Computed values

HSE06 gives KMgCuS2 (P2/c) (at 1.5 GPa) a lowest optical phonon at the zone centre (negative if imaginary) of 49.59 cm⁻¹.
MACE-MPA-0 (machine-learned potential) gives MoPO5 (C2/c, no. 15) a lowest optical phonon at the zone centre (negative if imaginary) of -152.9 cm⁻¹.
PBEsol predicts that Cu2CaSiSe4 (I-42m, no. 121) has a lowest optical phonon at the zone centre (negative if imaginary) of 24.14 cm⁻¹.
PET-OMat-S (machine-learned potential) gives Be2Na2PAs (P-6m2, no. 187) a lowest optical phonon at the zone centre (negative if imaginary) of 78.49 cm⁻¹.
PBEsol gives Ni2PdPtMn2 (P4/mmm, no. 123) a lowest optical phonon at the zone centre (negative if imaginary) of 81.03 cm⁻¹.
HSE06 gives Mn2Zr (I4/mmm, no. 139) a lowest optical phonon at the zone centre (negative if imaginary) of 140.9 cm⁻¹.
PET-OMat-S (machine-learned potential) predicts that SrCa2Ga2As4 (C2/m) has a lowest optical phonon at the zone centre (negative if imaginary) of 70.65 cm⁻¹.
PBEsol predicts that CdSr2O3 (P-3m1, no. 164) has a lowest optical phonon at the zone centre (negative if imaginary) of 82.30 cm⁻¹, a mean lattice thermal conductivity at 300 K of 4.517 W/(m K), a lattice thermal conductivity across the c axis at 300 K of 4.937 W/(m K), a lattice thermal conductivity along the c axis at 300 K of 3.678 W/(m K) and a mean lattice thermal conductivity at 300 K with a single isotope of each element of 4.544 W/(m K).
PET-OMAD-S (machine-learned potential) gives V4C3O (Cmmm, no. 65) a lowest optical phonon at the zone centre (negative if imaginary) of 214.1 cm⁻¹.
PET-OMAD-S+D3(BJ) (machine-learned potential) predicts that AgBaSeF (P4/nmm, no. 129) (+2% uniaxial strain along [100]) has a lowest optical phonon at the zone centre (negative if imaginary) of 55.67 cm⁻¹.
HSE06 predicts that PbMn3 (P63/mmc, no. 194) has a lowest optical phonon at the zone centre (negative if imaginary) of 66.22 cm⁻¹.
PET-OMat-S (machine-learned potential) gives Ag4PtPd4 (I4/mmm, no. 139) (+2% uniaxial strain along [001], other dimensions held) a lowest optical phonon at the zone centre (negative if imaginary) of 89.73 cm⁻¹.
r²SCAN gives Al2Zn2La (I4/mmm, no. 139) a lowest optical phonon at the zone centre (negative if imaginary) of 90.07 cm⁻¹.
SG4 gives Rh2MgBaN2 (P4/mmm, no. 123) (on the lattice of CaMgRh2N2) a lowest optical phonon at the zone centre (negative if imaginary) of -70.92 cm⁻¹.
PET-OMat-S (machine-learned potential) predicts that In4N2PAs (I-42m) has a lowest optical phonon at the zone centre (negative if imaginary) of 80.53 cm⁻¹.
GFN1-xTB (tight binding) gives PbAg2Br4 (C2/m, no. 12) (remark: doubtful: it relaxed to a cell whose proportions differ from the given one's by over 8%) a lowest optical phonon at the zone centre (negative if imaginary) of 29.53 cm⁻¹.
HSE06+D3(BJ) predicts that TeOF2 (Pca21, no. 29) has a lowest optical phonon at the zone centre (negative if imaginary) of 28.83 cm⁻¹.
optB88-vdW predicts that RhMn3 (Pm-3m, no. 221) (+2.25% biaxial strain in the (001) plane) has a lowest optical phonon at the zone centre (negative if imaginary) of 38.07 cm⁻¹.
r²SCAN gives CaCsP (P4/nmm, no. 129) (at 8 GPa) a lowest optical phonon at the zone centre (negative if imaginary) of 69.05 cm⁻¹, a mean electronic relative permittivity of 5.777 and a long-wavelength refractive index (mean over directions) of 2.404.
PET-OMat-S (machine-learned potential) predicts that Cd2Mg2CsAs3 (P4mm, no. 99) has a lowest optical phonon at the zone centre (negative if imaginary) of 34.41 cm⁻¹, a mean lattice thermal conductivity at 300 K of 0.985 W/(m K), a lattice thermal conductivity across the c axis at 300 K of 1.342 W/(m K), a lattice thermal conductivity along the c axis at 300 K of 0.270 W/(m K) and a mean lattice thermal conductivity at 300 K with a single isotope of each element of 1.002 W/(m K).
MACE-MPA-0 (machine-learned potential) gives Ni2Zr2Y (I4/mmm, no. 139) (remark: doubtful: it relaxed to a cell whose proportions differ from the given one's by over 8%) a lowest optical phonon at the zone centre (negative if imaginary) of 63.54 cm⁻¹.
r²SCAN gives α-magnesium pyrovanadate (-3% uniaxial strain along [010]) a lowest optical phonon at the zone centre (negative if imaginary) of 113.7 cm⁻¹.
GFN1-xTB (tight binding) gives dhcp Pd (P63/mmc) (-0.8% uniaxial strain along [11-20]) a lowest optical phonon at the zone centre (negative if imaginary) of 38.24 cm⁻¹.
MACE-MPA-0 (machine-learned potential) predicts that LaSnC (P4/nmm) has a lowest optical phonon at the zone centre (negative if imaginary) of -221.2 cm⁻¹.